Computed values

formula	space group	system	theory	remark	(2+/4+) thermodynamic transition level above the valence band edge [eV]	(2+/4+) thermodynamic transition level below the conduction band edge [eV]	(+/2+) thermodynamic transition level above the valence band edge [eV]	(+/2+) thermodynamic transition level below the conduction band edge [eV]	(0/+) thermodynamic transition level above the valence band edge [eV]	(0/+) thermodynamic transition level below the conduction band edge [eV]
beta-gallium sesquioxide	No. 12	Pd_i defect	r²SCAN with HSE06 band edges	further charges may be stable	1.26	2.92	2.08	2.10	2.69	1.49